DFT results

| Formula | Space group | Functional | Result |
|---|---|---|---|
| TmZn12 intermetallic | I4/mmm, No. 139 | DFT (r2SCAN) | free-carrier plasma frequency 5.95 eV; rms band velocity at the Fermi level 10.8 ×10⁵ m/s; product of resistivity and mean free path 15.7 ×10⁻¹⁶ Ω m²; minimum plasma energy ħω_p 5.22 eV; maximum Drude plasma frequency 7.19 eV; resistivity × MFP along the best axis 11.1 ×10⁻¹⁶ Ω m² |
| ZrRhSi (zirconium rhodium silicide) | Pnma, No. 62 | DFT (r2SCAN) | free-carrier plasma frequency 2.99 eV; rms band velocity at the Fermi level 3.04 ×10⁵ m/s; product of resistivity and mean free path 17.3 ×10⁻¹⁶ Ω m²; minimum plasma energy ħω_p 2.52 eV; maximum Drude plasma frequency 3.33 eV; resistivity × MFP along the best axis 14.7 ×10⁻¹⁶ Ω m² |
| Sr4Al5 | P63/mmc | DFT (r2SCAN) | free-carrier plasma frequency 2.38 eV; rms band velocity at the Fermi level 3.50 ×10⁵ m/s; product of resistivity and mean free path 31.8 ×10⁻¹⁶ Ω m²; minimum plasma energy ħω_p 2.23 eV; maximum Drude plasma frequency 2.66 eV; resistivity × MFP along the best axis 26.3 ×10⁻¹⁶ Ω m² |
| Pt8SiB2 | C2/m, No. 12 | DFT (r2SCAN) | free-carrier plasma frequency 5.04 eV; rms band velocity at the Fermi level 6.38 ×10⁵ m/s; product of resistivity and mean free path 13.1 ×10⁻¹⁶ Ω m²; minimum plasma energy ħω_p 4.26 eV; maximum Drude plasma frequency 5.51 eV; resistivity × MFP along the best axis 11.0 ×10⁻¹⁶ Ω m² |
| Ba2Rh2Sn3 intermetallic | C2/m, No. 12 | DFT (r2SCAN) | free-carrier plasma frequency 3.34 eV; rms band velocity at the Fermi level 5.20 ×10⁵ m/s; product of resistivity and mean free path 24.5 ×10⁻¹⁶ Ω m²; minimum plasma energy ħω_p 2.86 eV; maximum Drude plasma frequency 4.08 eV; resistivity × MFP along the best axis 17.2 ×10⁻¹⁶ Ω m² |
| Ca2MgSi2 | C2/m | DFT (r2SCAN) | free-carrier plasma frequency 1.15 eV; rms band velocity at the Fermi level 2.44 ×10⁵ m/s; product of resistivity and mean free path 103 ×10⁻¹⁶ Ω m²; minimum plasma energy ħω_p 0.85 eV; maximum Drude plasma frequency 1.27 eV; resistivity × MFP along the best axis 89.4 ×10⁻¹⁶ Ω m² |
| Zr2AuO (zirconium gold oxide) | Cmcm, No. 63 | DFT (r2SCAN) | free-carrier plasma frequency 3.48 eV; rms band velocity at the Fermi level 3.72 ×10⁵ m/s; product of resistivity and mean free path 16.5 ×10⁻¹⁶ Ω m²; minimum plasma energy ħω_p 2.61 eV; maximum Drude plasma frequency 3.96 eV; resistivity × MFP along the best axis 13.2 ×10⁻¹⁶ Ω m² |
| Mg8Ag2Sn intermetallic | Imm2, No. 44 | DFT (r2SCAN) | free-carrier plasma frequency 4.84 eV; rms band velocity at the Fermi level 7.66 ×10⁵ m/s; product of resistivity and mean free path 17.3 ×10⁻¹⁶ Ω m²; minimum plasma energy ħω_p 4.32 eV; maximum Drude plasma frequency 5.26 eV; resistivity × MFP along the best axis 15.0 ×10⁻¹⁶ Ω m² |
| Y3Ir8Zn intermetallic | R3m, No. 160 | DFT (r2SCAN) | free-carrier plasma frequency 2.69 eV; rms band velocity at the Fermi level 2.33 ×10⁵ m/s; product of resistivity and mean free path 17.7 ×10⁻¹⁶ Ω m²; minimum plasma energy ħω_p 2.61 eV; maximum Drude plasma frequency 2.73 eV; resistivity × MFP along the best axis 17.0 ×10⁻¹⁶ Ω m² |
| KCuAm2Se4 (potassium copper americium selenide) | Cmcm, No. 63 | r2SCAN+rVV10 | free-carrier plasma frequency 1.41 eV; rms band velocity at the Fermi level 1.79 ×10⁵ m/s; product of resistivity and mean free path 48.5 ×10⁻¹⁶ Ω m²; minimum plasma energy ħω_p 0.94 eV; maximum Drude plasma frequency 1.88 eV; resistivity × MFP along the best axis 30.6 ×10⁻¹⁶ Ω m² |
| CaNi4As3 (calcium nickel arsenide) | P4/mmm, No. 123 | DFT (r2SCAN) | free-carrier plasma frequency 4.47 eV; rms band velocity at the Fermi level 4.10 ×10⁵ m/s; product of resistivity and mean free path 10.7 ×10⁻¹⁶ Ω m²; minimum plasma energy ħω_p 3.76 eV; maximum Drude plasma frequency 4.79 eV; resistivity × MFP along the best axis 9.62 ×10⁻¹⁶ Ω m² |
| ZrTeSe2 | P21/m, No. 11 | r2SCAN+rVV10 | free-carrier plasma frequency 0.57 eV; rms band velocity at the Fermi level 2.72 ×10⁵ m/s; product of resistivity and mean free path 479 ×10⁻¹⁶ Ω m²; minimum plasma energy ħω_p 0.26 eV; maximum Drude plasma frequency 0.78 eV; resistivity × MFP along the best axis 325 ×10⁻¹⁶ Ω m² |
| Sc4Ag3Ga | P4/mmm | DFT (r2SCAN) | free-carrier plasma frequency 4.04 eV; rms band velocity at the Fermi level 4.26 ×10⁵ m/s; product of resistivity and mean free path 13.6 ×10⁻¹⁶ Ω m²; minimum plasma energy ħω_p 3.22 eV; maximum Drude plasma frequency 4.39 eV; resistivity × MFP along the best axis 11.8 ×10⁻¹⁶ Ω m² |
| Cu3Ag intermetallic | C2/m, No. 12 | DFT (r2SCAN) | free-carrier plasma frequency 8.44 eV; rms band velocity at the Fermi level 11.3 ×10⁵ m/s; product of resistivity and mean free path 7.93 ×10⁻¹⁶ Ω m²; minimum plasma energy ħω_p 8.23 eV; maximum Drude plasma frequency 8.65 eV; resistivity × MFP along the best axis 7.67 ×10⁻¹⁶ Ω m² |
| Sr2Au7Ga2 intermetallic | C2/m, No. 12 | DFT (r2SCAN) | free-carrier plasma frequency 4.89 eV; rms band velocity at the Fermi level 7.11 ×10⁵ m/s; product of resistivity and mean free path 16.3 ×10⁻¹⁶ Ω m²; minimum plasma energy ħω_p 3.23 eV; maximum Drude plasma frequency 5.74 eV; resistivity × MFP along the best axis 12.3 ×10⁻¹⁶ Ω m² |
| Ta4NbSn intermetallic | C2/m, No. 12 | DFT (r2SCAN) | free-carrier plasma frequency 3.59 eV; rms band velocity at the Fermi level 3.53 ×10⁵ m/s; product of resistivity and mean free path 14.3 ×10⁻¹⁶ Ω m²; minimum plasma energy ħω_p 2.93 eV; maximum Drude plasma frequency 3.95 eV; resistivity × MFP along the best axis 11.4 ×10⁻¹⁶ Ω m² |
| CaCu9Al4 | I4/mcm | DFT (r2SCAN) | free-carrier plasma frequency 4.42 eV; rms band velocity at the Fermi level 4.93 ×10⁵ m/s; product of resistivity and mean free path 13.4 ×10⁻¹⁶ Ω m²; minimum plasma energy ħω_p 4.11 eV; maximum Drude plasma frequency 4.98 eV; resistivity × MFP along the best axis 11.0 ×10⁻¹⁶ Ω m² |
| Pd8AuAl2 intermetallic | C2/m, No. 12 | DFT (r2SCAN) | free-carrier plasma frequency 4.85 eV; rms band velocity at the Fermi level 5.86 ×10⁵ m/s; product of resistivity and mean free path 13.6 ×10⁻¹⁶ Ω m²; minimum plasma energy ħω_p 4.26 eV; maximum Drude plasma frequency 5.30 eV; resistivity × MFP along the best axis 12.0 ×10⁻¹⁶ Ω m² |
| B2 MgLi | - | DFT (r2SCAN) | free-carrier plasma frequency 7.27 eV; rms band velocity at the Fermi level 10.3 ×10⁵ m/s; product of resistivity and mean free path 9.84 ×10⁻¹⁶ Ω m² |
| Ac2AgOsO8 (actinium silver osmium oxide) | P-1, No. 2 | DFT (r2SCAN) | free-carrier plasma frequency 2.00 eV; rms band velocity at the Fermi level 3.36 ×10⁵ m/s; product of resistivity and mean free path 44.1 ×10⁻¹⁶ Ω m²; minimum plasma energy ħω_p 0.83 eV; maximum Drude plasma frequency 3.26 eV; resistivity × MFP along the best axis 17.6 ×10⁻¹⁶ Ω m² |
| Ag6SnSb (silver tin antimonide) | Pmm2, No. 25 | DFT (r2SCAN) | free-carrier plasma frequency 4.71 eV; rms band velocity at the Fermi level 8.51 ×10⁵ m/s; product of resistivity and mean free path 19.8 ×10⁻¹⁶ Ω m²; minimum plasma energy ħω_p 4.21 eV; maximum Drude plasma frequency 5.40 eV; resistivity × MFP along the best axis 16.4 ×10⁻¹⁶ Ω m² |
| YMg5Au2 intermetallic | Immm, No. 71 | DFT (r2SCAN) | free-carrier plasma frequency 5.63 eV; rms band velocity at the Fermi level 7.49 ×10⁵ m/s; product of resistivity and mean free path 12.1 ×10⁻¹⁶ Ω m²; minimum plasma energy ħω_p 5.49 eV; maximum Drude plasma frequency 5.86 eV; resistivity × MFP along the best axis 11.4 ×10⁻¹⁶ Ω m² |
| Sr2Ru5B4 (strontium ruthenium boride) | Fmmm, No. 69 | DFT (r2SCAN) | free-carrier plasma frequency 2.92 eV; rms band velocity at the Fermi level 2.99 ×10⁵ m/s; product of resistivity and mean free path 18.5 ×10⁻¹⁶ Ω m²; minimum plasma energy ħω_p 1.48 eV; maximum Drude plasma frequency 3.58 eV; resistivity × MFP along the best axis 12.5 ×10⁻¹⁶ Ω m² |
| MgNi intermetallic | Pm-3m, No. 221 | DFT (r2SCAN) | free-carrier plasma frequency 6.15 eV; rms band velocity at the Fermi level 8.11 ×10⁵ m/s; product of resistivity and mean free path 10.8 ×10⁻¹⁶ Ω m²; transport spin polarization 48 % |
| SrY2Mg intermetallic | P4mm, No. 99 | DFT (r2SCAN) | free-carrier plasma frequency 1.67 eV; rms band velocity at the Fermi level 1.96 ×10⁵ m/s; product of resistivity and mean free path 38.0 ×10⁻¹⁶ Ω m²; minimum plasma energy ħω_p 0.95 eV; maximum Drude plasma frequency 1.93 eV; resistivity × MFP along the best axis 29.5 ×10⁻¹⁶ Ω m² |
| Zr2TaAl2 intermetallic | P4/mbm, No. 127 | DFT (r2SCAN) | free-carrier plasma frequency 2.61 eV; rms band velocity at the Fermi level 2.63 ×10⁵ m/s; product of resistivity and mean free path 20.4 ×10⁻¹⁶ Ω m²; minimum plasma energy ħω_p 2.48 eV; maximum Drude plasma frequency 2.86 eV; resistivity × MFP along the best axis 17.8 ×10⁻¹⁶ Ω m² |
| Y2PdSi2 | C2/m | DFT (r2SCAN) | free-carrier plasma frequency 2.72 eV; rms band velocity at the Fermi level 3.85 ×10⁵ m/s; product of resistivity and mean free path 27.6 ×10⁻¹⁶ Ω m²; minimum plasma energy ħω_p 2.12 eV; maximum Drude plasma frequency 3.01 eV; resistivity × MFP along the best axis 22.5 ×10⁻¹⁶ Ω m² |
| Zr2SiAsTe2 | P-4m2, No. 115 | r2SCAN+rVV10 | free-carrier plasma frequency 3.91 eV; rms band velocity at the Fermi level 7.77 ×10⁵ m/s; product of resistivity and mean free path 25.3 ×10⁻¹⁶ Ω m²; minimum plasma energy ħω_p 1.23 eV; maximum Drude plasma frequency 4.71 eV; resistivity × MFP along the best axis 17.5 ×10⁻¹⁶ Ω m² |
| LaScB12 (lanthanum scandium boride) | P4/mmm, No. 123 | DFT (r2SCAN) | free-carrier plasma frequency 4.57 eV; rms band velocity at the Fermi level 7.44 ×10⁵ m/s; product of resistivity and mean free path 18.2 ×10⁻¹⁶ Ω m²; minimum plasma energy ħω_p 4.06 eV; maximum Drude plasma frequency 4.81 eV; resistivity × MFP along the best axis 16.2 ×10⁻¹⁶ Ω m² |
| Ba2CuO2Se | P4/mmm | DFT (r2SCAN) | free-carrier plasma frequency 0.71 eV; rms band velocity at the Fermi level 1.68 ×10⁵ m/s; product of resistivity and mean free path 183 ×10⁻¹⁶ Ω m²; minimum plasma energy ħω_p 0.36 eV; maximum Drude plasma frequency 0.83 eV; resistivity × MFP along the best axis 141 ×10⁻¹⁶ Ω m² |
| HfTi2Sn intermetallic | Cmcm, No. 63 | DFT (r2SCAN) | free-carrier plasma frequency 2.52 eV; rms band velocity at the Fermi level 3.13 ×10⁵ m/s; product of resistivity and mean free path 26.5 ×10⁻¹⁶ Ω m²; minimum plasma energy ħω_p 2.17 eV; maximum Drude plasma frequency 2.83 eV; resistivity × MFP along the best axis 19.4 ×10⁻¹⁶ Ω m² |
| CaBe2Ge2-type Co2ThP2 | - | DFT (r2SCAN) | free-carrier plasma frequency 3.38 eV; rms band velocity at the Fermi level 4.78 ×10⁵ m/s; product of resistivity and mean free path 21.1 ×10⁻¹⁶ Ω m²; minimum plasma energy ħω_p 1.37 eV; maximum Drude plasma frequency 4.02 eV; resistivity × MFP along the best axis 14.8 ×10⁻¹⁶ Ω m² |